| crystal | space group | method | result |
|---|---|---|---|
| Ti3B4 (titanium boride) | Immm, No. 71 | PET-OMAD-S (machine-learned potential) | cell volume 133.2 Å³; number of formula units Z 2 |
| SrCa2NAs | P4/mmm | HSE06 | cell volume 115.1 Å³; number of formula units Z 1 |
| Th3Li2Sb2O4 | I4/mmm, No. 139 | r²SCAN | cell volume 407.9 Å³; number of atoms in the cell 22 |
| Ba3PdAs4 (barium palladium arsenide) | Immm, No. 71 | PET-OMAD-S (machine-learned potential) | cell volume 470.6 Å³; number of formula units Z 2; volume per atom 29.41 Å³ |
| beryllium silicate | Pc, No. 7 | r²SCAN | cell volume 121.7 Å³; number of atoms in the cell 14 |
| Ca7Ti3Ta5N15 (calcium titanium tantalum nitride) | P2/m, No. 10 | r²SCAN | cell volume 703.8 Å³; number of atoms in the cell 60 |
| Zr-Au-In compound ZrAuIn2 | P4/mmm, No. 123 | r²SCAN | cell volume (Z = 1) 82.28 Å³; volume per atom 20.57 Å³ |
| Ba2SrNSb | P4/mmm, No. 123 | r²SCAN | cell volume (Z = 1) 158.6 Å³ |